According to r²SCAN+rVV10, C₁₄H₆Ag₂N₂O₁₀U [P-1, #2] has a unit cell volume of 772.1 Å³ and a number of atoms in the cell of 70.

At the r2SCAN level, ZrNbCSi [R3m, #160] shows a unit cell volume (hexagonal axes) of 181.3 Å³ and a number of atoms in the cell of 12.

According to PET-OMat-S (machine-learned potential), gallium yttrium nitride (GaY₃N₄) [P-43m, #215] has a unit cell volume (8 atoms) of 132.9 Å³ and a volume per atom of 16.62 Å³.

At the PBE level, C [Cmcm, #63] shows a unit cell volume of 148.4 Å³ and a number of atoms in the cell of 24.